Simulation summary

Mg₈Ca (I4/mmm) / r²SCAN / mean atomic volume 24 A^3/atom
Li5PaSe5 (C2/m) / r²SCAN / mean atomic volume 23 A^3/atom
CrGeO₄ (I4₁md) / r²SCAN / mean atomic volume 9 A^3/atom
Y3Ga3Si (Imm2) / r²SCAN / mean atomic volume 22 A^3/atom